At the DFT-r2SCAN level, cubic Zn4TeSe3 in P-43m, No. 215 shows a unit cell volume of 192.0 Å³ and a number of formula units Z of 1.
At the MACE-MPA-0 (machine-learned potential) level, monoclinic MoInO4 in C2/c, No. 15 shows a unit cell volume of 292.1 Å³, a number of formula units Z of 4 and a volume per atom of 12.17 Å³.
According to DFT-PBEsol, orthorhombic Ti3Ru4Ge4 in Immm, No. 71 has a volume of the unit cell of 335.3 Å³ and a number of atoms in the cell of 22.
At the SevenNet-l3i5 (machine-learned potential) level, cubic LiCuHf4S8 in F-43m, No. 216 shows a unit-cell volume of 1134 Å³ and a number of formula units Z of 4.
According to PET-OMAD-S (machine-learned potential), nitratine (NaNO3) in R-3c has a unit cell volume (hexagonal axes, Z = 6) of 374.6 Å³.
At the AM05 level, tetragonal Ba4Bi2S in I4/mmm, No. 139 shows a conventional cell volume of 613.0 Å³ and a number of atoms in the cell of 14.
According to DFT-PBEsol, orthorhombic ScPd4ZnIn2 in Immm, No. 71 has a unit cell volume (32 atoms) of 520.1 Å³.
According to MACE-MPA-0 (machine-learned potential), monoclinic Pb3Cd3SeTe5 in Cm, No. 8 has a unit cell volume of 809.4 Å³ and a number of atoms in the cell of 24.
According to DFT-PBEsol, Hf2VRh in I41/amd has a conventional cell volume (Z = 8) of 544.2 Å³ and a volume per atom of 17.00 Å³.
According to DFT-r2SCAN, orthorhombic ordered Al0.25Ga0.75N in Amm2, No. 38 has a cell volume of 186.7 Å³ and a number of atoms in the cell of 16.
At the PET-MAD-S 1.6+D3(BJ) (machine-learned potential) level, monoclinic InBr3 in C2/m, No. 12 shows a unit cell volume of 497.5 Å³, a number of formula units Z of 4 and a volume per atom of 31.10 Å³.
According to r2SCAN+rVV10, hexagonal HfNiAs2 in P6_3/mmc, No. 194 has a volume of the unit cell (8 atoms) of 132.2 Å³ and a volume per atom of 16.52 Å³.
According to PBE+D3(BJ), monoclinic W2Re2Se7Te in Pm, No. 6 has a unit cell volume of 244.3 Å³ and a number of formula units Z of 1.
At the optB88-vdW level, bcc K shows a unit cell volume of 123.8 Å³ and a number of atoms in the cell of 2.
According to r2SCAN+rVV10, GdIn23As8Se24 in Cm has a unit-cell volume (Z = 2) of 3291 Å³.
At the r2SCAN+rVV10 level, CaNiSi2 in P63/mmc shows a cell volume (Z = 2) of 136.4 Å³.
According to DFT-PBEsol, tetragonal ZnRuPd6 in P4/mmm, No. 123 has a unit cell volume (8 atoms) of 114.0 Å³.
According to r2SCAN+rVV10, C11H12N2O3S in P-1 has a unit cell volume (58 atoms) of 530.7 Å³.
At the optB86b-vdW level, hexagonal B3S3F3 in P6_3/m, No. 176 shows a unit-cell volume (Z = 2) of 359.1 Å³ and a volume per atom of 19.95 Å³.
At the DFT-r2SCAN level, orthorhombic Sr2ZrO4 in Pbca, No. 61 shows a unit cell volume (28 atoms) of 432.0 Å³.
At the Stillinger-Weber (force field) level, rhombohedral CdHgS2 in R3m, No. 160 shows a cell volume V (hexagonal axes) of 299.8 Å³ and a number of formula units Z of 3.
At the DFT-HSE06 level, tetragonal FeNiSi2 in P4/mmm, No. 123 shows a unit cell volume (Z = 1) of 43.13 Å³.
At the DFT-r2SCAN level, tetragonal NaAlVO4 in I-4, No. 82 shows a volume of the unit cell (Z = 2) of 202.0 Å³.
At the DFT-r2SCAN level, tetragonal WReAl in P4/nmm, No. 129 shows a cell volume (6 atoms) of 88.98 Å³.